{"formula": "tetragonal Nb8Cd", "sg": "I4/mmm", "xc": "GGA-PBEsol", "volume of the conventional unit cell [Å³]": 320.0, "number of atoms in the cell": 18}
{"formula": "PbBiFeTiO6", "sg": "Pc", "xc": "r2SCAN+U", "volume of the conventional unit cell (20 atoms) [Å³]": 251.6}
{"formula": "MnFeCo3Ni3", "sg": "Pmm2", "xc": "GGA-PBEsol", "volume of the conventional unit cell (Z = 1) [Å³]": 84.22}
{"formula": "tetragonal Bi2O2Se", "sg": "I4/mmm", "xc": "PBEsol+D3", "volume of the conventional unit cell [Å³]": 184.4, "number of formula units Z": 2}
{"formula": "rhombohedral Hg4Mg3Se2Te5", "sg": "R3m", "xc": "GGA-PBEsol", "volume of the conventional unit cell (hexagonal axes) [Å³]": 1353, "number of formula units Z": 3}
{"formula": "monoclinic SrMnF5", "sg": "C2/c", "xc": "r2SCAN+U", "volume of the conventional unit cell [Å³]": 400.1, "number of atoms in the cell": 28, "volume per atom [Å³]": 14.29}
{"formula": "monoclinic Sr2CoMoO6", "sg": "C2/m", "xc": "r2SCAN+U", "volume of the conventional unit cell [Å³]": 247.8, "number of atoms in the cell": 20}
{"formula": "Fr2AgAmI6", "sg": "Fm-3m", "xc": "r2SCAN+rVV10", "volume of the conventional unit cell (40 atoms) [Å³]": 1759, "volume per atom [Å³]": 43.97}